Calculated properties

| Compound | Space group | System | Functional | Remark | Result |
|---|---|---|---|---|---|
| zinc(II) oxide | - | substitutional lithium impurity at the zinc site next to a substitutional gallium impurity at the zinc site (LiZn–GaZn) | HSE | - | net spin moment at charge 0 0 μB |
| Bi1 In1 Te2 | R3m | mobile electrons | r2SCAN with spin–orbit coupling | The undoped crystal's own electrons and holes change the coefficient by 10 μV/K or more up to 10²⁰ per cm³ at 300 K, up to 10²⁰ at 600 K and up to 10²⁰ at 900 K, and the second set's often at heavier doping and lower temperature too. Those values, of which some even have their sign reversed, hang on the overlap, and on giving electrons and holes the same relaxation time. r2SCAN can close a real gap. HSE06 gives these bands no gap | thermopower at 600 K for a doping level of 1e+18 cm⁻³ 16 μV/K; thermopower at 600 K for a doping level of 1e+20 cm⁻³ -62 μV/K; thermopower at 600 K for a doping level of 1e+21 cm⁻³ -75 μV/K |
| In3AsO7 | C2221 | - | r²SCAN | - | As 4p orbital occupancy per atom 1.2; normalized first moment of the occupied As 4p projected density of states about the VBM -5.53 eV; O 2p orbital occupancy per atom 4.9; normalized first moment of the occupied O 2p projected density of states about the VBM -2.62 eV |
| Co3 Fe1 Ga2 | P4/mmm | (110) surface, thickness t = 6.0 Å | HSE12s | doubtful | work function 4.31 eV |
| CuInCr4S8 | R3m | - | r²SCAN | - | band center ε_3d − E$_{F}$ of occupied Cr states -2.44 eV; S 3p orbital occupancy per atom 4.7; band center ε_3p − E$_{F}$ of occupied S states -3.42 eV |
| B1 C3 Y3 | P4/mmm | - | r²SCAN | elastically unstable | density 4.87 g/cm³ |
| Mo2 O11 Se2 Sr1 | P$\bar{1}$ | - | r2SCAN+rVV10 | - | density 4.40 g/cm³; formation energy ΔE$_{cp}$ relative to the most competing phases -4 meV per atom; cohesive energy (E$_{coh}$) 5.04 eV/atom |
| Cs1 O4 Sb1 Tl2 | Pmn2$_{1}$ | Sb-121 Moessbauer spectrometry | r2SCAN+rVV10 | - | δ$_{IS}$ (Sb, rel. to InSb) 5.87 mm/s; signed quadrupole coupling constant (QCC) of Sb 3.50 mm/s; principal EFG component V$_{zz}$ at the Sb site -7.99 ×10²¹ V/m²; η of the EFG at Sb 0.67 |
| Cu1 Li5 O4 | P$\bar{1}$ | (100) surface, thickness t = 6.6 Å | PBEsol+DMFT | - | largest persistent d-electron local moment in the paramagnet 0.000 μB; largest instantaneous d-shell magnetic moment 0.812 μB |
| TiFeNiAl | F-43m | +1.5% biaxial strain in the (001) plane | PBEsol+DMFT | - | largest persistent d-electron local moment in the paramagnet 0.514 μB; largest instantaneous d-shell magnetic moment 1.736 μB; QP mass enhancement 1.624 |
| Cu2 Pd2 Ta1 | C2/m | - | r²SCAN | - | single-crystal elastic constant C46 5.5 GPa |
| MAX-phase Ti$_{2}$GaC | - | V$_{Ti}$ migration, path: the easiest | r2SCAN on a learned potential's paths | - | activation energy for migration 3.20 eV |
| Cd1 Li4 N2 | C2/m | - | LDA | - | B$_{0}$ 75 GPa |
| Ir1 Mg2 O6 Rh1 | R3 | - | HSE | - | theoretical direct band gap 0.56 eV |
| Ga1 Rh3 V12 | Pmmm | - | r²SCAN | - | Fermi-level density of states 0.70 per eV per atom |
| C5 Ti6 | C2/m | (001) surface, terminated by half a layer of C, with 3 Ti beneath | r²SCAN | - | work function 4.97 eV |
| Zn2VN3 | Cmc21 | V on Zn's site | DD-RSH-CAM | further charges may be stable | (+2/+1) thermodynamic transition level above the valence band edge 1.46 eV; (+2/+1) thermodynamic transition level below the conduction band edge 1.30 eV; (+1/0) thermodynamic transition level above the valence band edge 1.98 eV |
| I-42d AgInS2(110) on F-43m GaAs(110) | - | - | r2SCAN+rVV10 with HSE06 band edges | not checked against measurements | hole barrier from AgInS$_{2}$ into GaAs -0.92 eV; electron barrier from GaAs into AgInS$_{2}$ -0.77 eV |
| FeCo6Ni2 | Immm | (001) surface, 10.5 Å film | GGA-PBEsol | - | surface energy σ 2.85 J m⁻² |
| Al3 Rh1 Y2 | R$\bar{3}$m | - | r²SCAN | - | interband imaginary permittivity ε″ at 3 eV 11; interband imaginary permittivity ε″ at 5 eV 9.7 |
| C$_{8}$H$_{5}$NiS$_{3}$Se$_{2}$ | P2$_{1}$ | - | r2SCAN+rVV10 | - | VB1–VB2 splitting in the spin channel of the VBM 0.00 eV |
| TaNb4CN4 | I4mm | (110) surface, 4.4 Å film | r²SCAN | - | work function 3.00 eV |
| CuAgAu2 | P4/mmm | (001) surface | r²SCAN | - | surface energy σ 1.07 J m⁻² |
| TlFe(PO4)2 | C2/m | - | r2SCAN with spin–orbit coupling | - | magnetocrystalline anisotropy coefficient 0.17 MJ/m³ |